Computed values

r2SCAN run on Ti5Co6In (Cmmm, orthorhombic) finished: mean Bader basin volume (Ti) = 9.8 Å³, mean Bader basin volume (Co) = 16.1 Å³, mean Bader basin volume (In) = 17.1 Å³
r²SCAN+rVV10 run on C10H18Cl4N4O2W (C2/c, monoclinic) finished: mean Bader basin volume (N) = 11.6 Å³, mean Bader basin volume (H) = 6.3 Å³, mean Bader basin volume (W) = 12.3 Å³, mean Bader basin volume (C) = 9.9 Å³, mean Bader basin volume (O) = 13.5 Å³, mean Bader basin volume (Cl) = 31.5 Å³
r²SCAN+rVV10 run on In2SiTe6 (C2/c, monoclinic) finished: mean Bader basin volume (In) = 22.8 Å³, mean Bader basin volume (Si) = 15.8 Å³, mean Bader basin volume (Te) = 43.7 Å³
r2SCAN run on ScFeRh14 (P4/mmm, tetragonal) finished: mean Bader basin volume (Sc) = 9.0 Å³, mean Bader basin volume (Fe) = 10.3 Å³, mean Bader basin volume (Rh) = 14.6 Å³
r2SCAN run on hexagonal delafossite YCuO2 finished: mean Bader basin volume (Y) = 12.7 Å³, mean Bader basin volume (Cu) = 19.3 Å³, mean Bader basin volume (O) = 14.6 Å³
r2SCAN run on perovskite-type NdRh3B finished: mean Bader basin volume (Nd) = 16.6 Å³, mean Bader basin volume (Rh) = 17.4 Å³, mean Bader basin volume (B) = 6.9 Å³
r²SCAN+rVV10 run on CsAg2TaTe4 (Ama2) finished: mean Bader basin volume (Cs) = 40.9 Å³, mean Bader basin volume (Ag) = 23.6 Å³, mean Bader basin volume (Ta) = 17.6 Å³, mean Bader basin volume (Te) = 44.5 Å³
r2SCAN run on BaCaAu (P21/c, monoclinic) finished: mean Bader basin volume (Ba) = 36.4 Å³, mean Bader basin volume (Ca) = 23.2 Å³, mean Bader basin volume (Au) = 57.7 Å³
r2SCAN run on Sr2Rh3O8 (C2/m, monoclinic) finished: mean Bader basin volume (Sr) = 17.7 Å³, mean Bader basin volume (Rh) = 11.5 Å³, mean Bader basin volume (O) = 13.5 Å³
r²SCAN+U run on Sr2InMoO6 (I4/mmm, tetragonal) finished: mean Bader basin volume (Sr) = 17.0 Å³, mean Bader basin volume (In) = 10.5 Å³, mean Bader basin volume (Mo) = 8.9 Å³, mean Bader basin volume (O) = 13.5 Å³
r2SCAN run on Mg3Pt7 (C2/m) finished: mean Bader basin volume (Mg) = 5.0 Å³, mean Bader basin volume (Pt) = 19.7 Å³
r2SCAN run on MgTi5Rh6 (Immm) finished: mean Bader basin volume (Mg) = 5.1 Å³, mean Bader basin volume (Ti) = 9.5 Å³, mean Bader basin volume (Rh) = 20.7 Å³